First-principles data

Within r2SCAN+rVV10, Er₂OsAl₃ (P6₃/mmc) (partner: Mg(0001), face: (0 0 1)) is found to have a r2SCAN+rVV10 work of adhesion Wad with Mg(0001) of 2.20 J m-2 and a ratio of work of adhesion to work of cohesion for the interface with Mg(0001) (DFT, r2SCAN+rVV10) of 1.554.